Simulation summary

Formula; Space group; Case; Method; Remark; Result
Sc5Hf3Ni8; Pm-3m; -; GGA-PBEsol; -; compression modulus 135 GPa
BaMg5Sb4; P-3m1; -; r²SCAN+rVV10 and r²SCAN; -; "frequency of the most intense IR-active phonon 220 cm^-1; integrated intensity of the strongest infrared absorption band 1344 km/mol; total intensity of the IR-active modes 3719 km/mol; ωLO,max 258 cm^-1"
ZnRh2O4 spinel; -; -; r²SCAN with HSE06 band edges; -; "p-type limit of EF − EV -1.08 eV; n-type pinning energy below the conduction band minimum 1.00 eV"
Ba2TiIrO6; Fm-3m; -; r²SCAN; -; "wavelength of the dip in R(λ) 490 nm; reflectance at the local minimum of the reflection spectrum 26 %"
K3Ag2PdF9; P-3m1; -; r²SCAN; -; "electron DOS mass mde 1.7 m_0; effective density of states for electrons at T = 300 K 5.4e+19 cm⁻³; splitting between the lowest and second-lowest conduction bands 0.53 eV; valence-band hole effective mass 0.54 m_0; valence band DOS mass 4.7 m_0; effective density of states at the valence band edge at 300 K 2.6e+20 cm⁻³"
amorphous Ge25Se70S5; -; -; r²SCAN+rVV10; "a learned potential made the glass; this method failed its lab check; its conductivities tend to be low"; "Allen-Feldman thermal conductivity at 300 K 0.132 W/(m K); α(300 K) 0.107 mm²/s"
rhombohedral Sc4IrCoPt2; R-3m; -; vdW-DF2; -; net magnetization 0.08 Bohr magnetons per atom
pyrite-type ZnO2; -; interstitial H (H(i)); r²SCAN with HSE06 band edges; -; "zero-phonon line energy E_ZPL for capture of an electron by the defect with charge 0 3.34 eV; lattice reorganization energy λ (e⁻ capture, initial q = 0) 0.92 eV; mean energy of the phonons coupled to electron capture by a center of charge 0 46 meV; lower limit on the Huang–Rhys factor for electron capture by a center of charge 0 20.1; classical nonradiative multiphonon (NMP) barrier for electron capture in charge state 0 1.58 eV; photoluminescence peak energy for radiative recombination of a conduction-band electron with the defect in charge state 0 2.42 eV"
TiAl3-type Pd3In; I4/mmm; Tl substituting for In, 1 in 8; r²SCAN+SOC; -; density of states within about 0.4 eV of the Fermi energy 0.482 states/eV per atom
tetragonal CrZrSnO6; P42nm; -; r²SCAN+U; -; ΔE to next VB (same spin) 0.00 eV
rhombohedral KLaTe2; R-3m; K self-interstitial (K(i)); DD-RSH-CAM; -; "(+1/0) CTL above the VBM 2.49 eV; (+1/0) CTL below the CBM 0.06 eV"
orthorhombic ordered Cd0.4Zn0.6S0.4Se0.6; Imm2; uniaxial strain ∥ [010]: -1.5%; LDA; -; volume 22.5 A^3/atom
orthorhombic Y5Si4; Pnma; -; r²SCAN; -; "highest lattice vibrational frequency 350 cm^-1; average phonon frequency 182 cm^-1; first-moment Debye temperature 349 K; largest phonon DOS gap 26 cm^-1; vibrational energy at 0 K 33.9 meV/atom; specific heat capacity at constant volume cV (T = 298 K) 0.375 J g⁻¹ K⁻¹"
cubic Mo3Pb; Pm-3n; -; r²SCAN; -; formation energy 0.41 eV atom⁻¹
skutterudite CoAs3; Im-3; Ge on As's site; r²SCAN with HSE06 band edges; -; "(0/-1) CTL above the VBM 0.00 eV; (0/-1) CTL below the CBM 0.61 eV"
monoclinic TlAgZrSe3; P21/m; -; r²SCAN+rVV10; -; "energy above the ground-state hull 0.0 meV/atom; energy of cohesion 4.23 eV atom⁻¹; ρ_calc 7.03 g/cm3; ΔEf with SOC -0.938 eV atom⁻¹"